First-principles data

At the r2SCAN level, LiAg₃O₂ (Ibam) shows a largest ωLO among the polar modes of 533 cm^-1.
At the r2SCAN+U and HSE06 level, Sr₂HfVO₆ (C2/m) shows a largest ωLO among the polar modes of 801 cm^-1.
At the r2SCAN and HSE06 level, NaMnP (P4/nmm) shows a largest ωLO among the polar modes of 333 cm^-1.
According to r2SCAN and HSE06, Y₂BiIrO₈ (Cmmm) has a largest ωLO among the polar modes of 770 cm^-1.
At the r2SCAN level, CdZn4S5 (P3m1) shows a largest ωLO among the polar modes of 348 cm^-1. In the lab, Cd0.2Zn0.8S (alloy) shows a zone-centre LO phonon of 348 cm⁻¹ (main oscillator of two-mode spectrum, infrared reflection).
According to r2SCAN, SrCaAl₄O₈ (Imm2) has a largest ωLO among the polar modes of 975 cm^-1.
According to r2SCAN and r2SCAN+rVV10, MgInAlSe₄ (I4̄) has a largest ωLO among the polar modes of 392 cm^-1.
According to r2SCAN, Ba2CaSeO6 (Fm-3m) has a largest ωLO among the polar modes of 680 cm^-1.
At the r2SCAN+U and HSE06 level, cubic perovskite RbMnF₃ shows a largest ωLO among the polar modes of 466 cm^-1.
At the r2SCAN level, Rb₂Mo₃O₁₀ (C2/c) shows a largest ωLO among the polar modes of 986 cm^-1.
At the r2SCAN and r2SCAN+rVV10 level, PS₃F (Pc) shows a largest ωLO among the polar modes of 879 cm^-1.
At the r2SCAN and r2SCAN+rVV10 level, Cs₃OCl (Pnma) shows a largest ωLO among the polar modes of 325 cm^-1.